Computed values

Within r²SCAN, Na₂Ag₂CuCl₆ in C2/m is found to have a conventional cell volume of 489.9 Å³ and a number of formula units Z of 2.
LaZrBiO6 in P312 was studied in r²SCAN, where its conventional cell volume (Z = 1) equals 137.2 Å³ and its volume per atom equals 15.25 Å³.
MoGeSi in Cmmm was studied in r2SCAN+SOC, where its conventional cell volume equals 170.4 Å³ and its number of atoms in the cell equals 12.
Within GGA-PBEsol, TaCuGe₂ in P4/nmm is found to have a conventional cell volume (Z = 2) of 118.7 Å³.
Within rev-vdW-DF2, Sn₂SSe in R3̄m is found to have a conventional cell volume (hexagonal axes) of 646.2 Å³ and a number of formula units Z of 6.
Pt₆Li₆Zn₂SnGe in Fmm2 was studied in PET-OMat-S (machine-learned potential), where its conventional cell volume (64 atoms) equals 951.0 Å³.
Within r²SCAN, IrIn₄ in Fmmm is found to have a conventional cell volume of 490.5 Å³ and a number of formula units Z of 4.
BaCaSn2O6 in P4/mmm was studied in PBEsol+D3, where its conventional cell volume equals 133.3 Å³ and its number of atoms in the cell equals 10.
Within r²SCAN, Li₆MgO₄ in Fd3̄m is found to have a conventional cell volume (88 atoms) of 806.1 Å³ and a volume per atom of 9.160 Å³.
Within PET-OMAD-S (machine-learned potential), CsNaSe in P4/nmm is found to have a conventional cell volume of 195.8 Å³ and a number of formula units Z of 2.
Within GGA-PBEsol, InGa3P3Sb in Cm is found to have a conventional cell volume of 374.6 Å³ and a number of formula units Z of 2.
Ba₂IrAuIn₄ in Amm2 was studied in r²SCAN, where its conventional cell volume (Z = 2) equals 441.0 Å³.
ideal β-cristobalite GeO₂ was studied in PET-MAD-S 1.6 (machine-learned potential), where its conventional cell volume (24 atoms) equals 494.9 Å³.
Within r²SCAN, TmNi2Sn in P63/mmc is found to have a conventional cell volume of 532.8 Å³, a number of atoms in the cell of 32 and a volume per atom of 16.65 Å³.
Zn₄SbPN₆ in Cm was studied in MS-B86bl, where its conventional cell volume (24 atoms) equals 286.5 Å³ and its volume per atom equals 11.94 Å³.
Within LDA, SrPtGe₂ in R3̄m is found to have a conventional cell volume (hexagonal axes, Z = 3) of 249.3 Å³ and a volume per atom of 20.78 Å³.